DFT results

SiO2-P2O5-K2O glass (molar ratio 81:11.9:7.1) | r2SCAN+rVV10 (remark: a learned potential made the glass; this method failed its lab check; its conductivities tend to be low) | Allen-Feldman thermal conductivity at 100 K: 0.382 W/(m K) | Allen-Feldman thermal conductivity at 150 K: 0.512 W/(m K) | Allen-Feldman thermal conductivity at 200 K: 0.603 W/(m K) | Allen-Feldman thermal conductivity at 250 K: 0.670 W/(m K) | Allen-Feldman thermal conductivity at 400 K: 0.791 W/(m K) | Allen-Feldman thermal conductivity at 500 K: 0.837 W/(m K)
MoO6V2 (space group #136) | r2SCAN+U (remark: In frozen waves, with the same functional and other k-points, the mode nearest to the one at 320i cm⁻¹ lies at 347i, so that frequency is doubtful; In frozen waves, with the same functional and other k-points, the mode nearest to the one at 226 cm⁻¹ lies at 211, so that frequency is doubtful) | relative change in cell parameter a (%) for a relative volume change of 1%: 0.38 | Δc/c (%) per 1% ΔV/V: 0.25
AgCu21Ir2 (space group #10) | r2SCAN | average DOS within approximately ±0.4 eV of the Fermi level: 0.431 states/eV per atom
GaAs/InxGa1−xP (x = 0.5) on GaAs(110) | HSE06 with spin–orbit coupling | ΔEc (In0.5Ga0.5P relative to GaAs): 0.179 eV | ΔEv (GaAs relative to In0.5Ga0.5P): 0.462 eV | calculated Eg(GaAs): 1.304 eV | calculated Eg(In0.5Ga0.5P): 1.945 eV [lab value: the interface of GaAs with Ga0.5In0.5P: conduction band offset = 0.03 eV (in size); the interface of In0.5Ga0.5P with GaAs: valence band offset = 0.24 eV (in size, capacitance profiling)]
Cu2SeSnTe3Zn (space group #8) | r2SCAN with spin–orbit coupling (remark: The undoped crystal's own electrons and holes change the coefficient by 10 μV/K or more up to 10²⁰ per cm³ at 300 K, up to 10²⁰ at 600 K and up to 10²⁰ at 900 K, and the second set's often at heavier doping and lower temperature too. Those values, of which some even have their sign reversed, hang on the overlap, and on giving electrons and holes the same relaxation time. r2SCAN can close a real gap. HSE06 gives these bands a gap of 0.27 eV) | conductivity-to-relaxation-time ratio (undoped, most conductive direction, 300 K): 6.2 ×10¹⁸ per Ω m s | conductivity-to-relaxation-time ratio (undoped, most conductive direction, 600 K): 8.5 ×10¹⁸ per Ω m s | conductivity-to-relaxation-time ratio (undoped, most conductive direction, 900 K): 12 ×10¹⁸ per Ω m s | undoped electrical conductivity normalised by relaxation time τ (second principal axis, 300 K): 3.9 ×10¹⁸ per Ω m s | undoped electrical conductivity normalised by relaxation time τ (second principal axis, 600 K): 5.7 ×10¹⁸ per Ω m s | undoped electrical conductivity normalised by relaxation time τ (second principal axis, 900 K): 8.5 ×10¹⁸ per Ω m s
AgAsSe2 (space group #166), positive charge carriers (holes) | HSE06 with spin–orbit coupling | Seebeck coefficient α for a doping density of 1e+18/cm³ at 300 K: 552 uV/K | Seebeck coefficient α for a doping density of 1e+19/cm³ at 300 K: 358 uV/K | Seebeck coefficient α for a doping density of 1e+20/cm³ at 300 K: 191 uV/K | Seebeck coefficient α for a doping density of 1e+21/cm³ at 300 K: 72 uV/K
C2TaTi3 (space group #166) | r2SCAN | minimum Ti–C interatomic distance: 2.11 Å | minimum Ta–C interatomic distance: 2.12 Å
BaCuF6 (space group #2) | r2SCAN | elastic tensor component C44: 33.2 GPa | elastic tensor component C55: 24.5 GPa | elastic tensor component C66: 23.3 GPa | elastic tensor component C14: 12.4 GPa | elastic tensor component C15: -1.8 GPa | elastic tensor component C16: -3.4 GPa
cubic Laves phase Mn2Zr | PBEsol+SOC (remark: doubtful) | maximum site-projected spin moment: 0.793 Bohr magnetons
C2Nb3P2Ti (space group #156) | PBEsol | compression modulus: 232 GPa
Cu2Ga2Hf2NiPd (space group #115) | r2SCAN | L* (CIELAB colour): 73 | CIELAB a*: 2 | b*: 5 | CIELAB chroma: 5
Ti2RuPd (space group P4/mmm) | r2SCAN | PDOS(EF) of titanium 3d orbitals per eV per atom of Ti: 1.24 | PDOS(EF) of ruthenium 4d orbitals per eV per atom of Ru: 0.33 | PDOS(EF) of palladium 4d orbitals per eV per atom of Pd: 0.50
YRu4Si2 (space group P42/mnm) | r2SCAN | elastic tensor component C11: 264 GPa | elastic tensor component C12: 219 GPa | elastic tensor component C13: 159 GPa | elastic tensor component C33: 347 GPa | elastic tensor component C44: 99.8 GPa | elastic tensor component C66: 90.5 GPa
AlAu3Na4 (space group #140), element: Al | HSE06, with a core hole and no reference | mean Al 2p3/2 core-level binding energy from HSE06 core-hole calculations: 72.98 eV
Hf2NTi (space group #65), lattice parameters set to Hf2ZrN values | optB88-vdW | average DOS within approximately ±0.2 eV of the Fermi level: 0.661 states/eV per atom | mean Fermi velocity ⟨vF⟩: 2.831 10⁵ m/s
Hf3GeO8 (space group I-42m), interstitial Ge | HSE06 | (+4/+2) transition level above the valence band: 3.24 eV | (+4/+2) transition level below the conduction band: 3.15 eV | (+2/0) transition level above the valence band: 3.74 eV | (+2/0) transition level below the conduction band: 2.64 eV | (0/−2) transition level above the valence band: 4.42 eV | (0/−2) transition level below the conduction band: 1.96 eV